1. PtRb₂I₆ in Fm-3m, cubic: r2SCAN+rVV10 shifted to the HSE06 gap static refractive index n(0) 2.43, electronic contribution to the dielectric constant 5.88, real part of the complex refractive index at 589 nm 3.12, energy at which direct absorption first reaches 1 per micrometre 1.72 eV, calculated excess of the optical onset over the energy gap 0.71 eV, energy at which direct absorption first reaches 10 per micrometre 2.08 eV
2. AmAgFr₂Br₆ in Fm-3m, cubic: r2SCAN+rVV10 shifted to the HSE06 gap static refractive index n(0) 1.90, electronic contribution to the dielectric constant 3.61, real part of the complex refractive index at 589 nm 2.16, energy at which direct absorption first reaches 1 per micrometre 2.06 eV, calculated excess of the optical onset over the energy gap 0.06 eV, energy at which direct absorption first reaches 10 per micrometre 2.95 eV
3. Pu₂BiK₃O₉ in Cm, monoclinic: r2SCAN shifted to the HSE06 gap static refractive index n(0) 2.27, electronic contribution to the dielectric constant 5.15, real part of the complex refractive index at 589 nm 2.64, long-wavelength Δn 0.194, Δn(589 nm) 0.446, energy at which direct absorption first reaches 1 per micrometre 2.19 eV
4. LiK₂BO₃ in C2, monoclinic: r2SCAN shifted to the HSE06 gap static refractive index n(0) 1.57, electronic contribution to the dielectric constant 2.47, real part of the complex refractive index at 589 nm 1.59, long-wavelength Δn 0.030, Δn(589 nm) 0.031, reciprocal dispersive power 63
5. C₁₀H₇ClO in Pna2₁, orthorhombic: r2SCAN+rVV10 shifted to the HSE06 gap static refractive index n(0) 1.90, electronic contribution to the dielectric constant 3.63, real part of the complex refractive index at 589 nm 1.99, long-wavelength Δn 0.339, Δn(589 nm) 0.398, reciprocal dispersive power 12
6. UI₃Br in Cmcm, orthorhombic: r2SCAN+rVV10 shifted to the HSE06 gap static refractive index n(0) 2.03, electronic contribution to the dielectric constant 4.14, real part of the complex refractive index at 589 nm 2.13, long-wavelength Δn 0.150, Δn(589 nm) 0.187, energy at which direct absorption first reaches 1 per micrometre 2.92 eV
7. BeLiCsH₄ in P2₁/m, monoclinic: r2SCAN shifted to the HSE06 gap static refractive index n(0) 1.64, electronic contribution to the dielectric constant 2.69, real part of the complex refractive index at 589 nm 1.67, long-wavelength Δn 0.020, Δn(589 nm) 0.023, reciprocal dispersive power 31
8. Mn₂NaKF₆ in Cm, monoclinic: r2SCAN+U shifted to the HSE06 gap static refractive index n(0) 1.46, electronic contribution to the dielectric constant 2.13, real part of the complex refractive index at 589 nm 1.47, long-wavelength Δn 0.004, Δn(589 nm) 0.004, reciprocal dispersive power 72